DFT results

Mg₈RhSn₂ (space group Immm); r2SCAN; maximum ρλ over the transport axes 25.7 ×10⁻¹⁶ Ω m²
In₃RuSi₂Y₃ (space group P-62m); r2SCAN; maximum ρλ over the transport axes 44.8 ×10⁻¹⁶ Ω m²
Nd2Bi (space group I4/mmm); r2SCAN+rVV10; maximum ρλ over the transport axes 42.3 ×10⁻¹⁶ Ω m²; transport spin polarization 32 %
Ag₂CaGa (space group R-3m); r2SCAN; maximum ρλ over the transport axes 17.2 ×10⁻¹⁶ Ω m²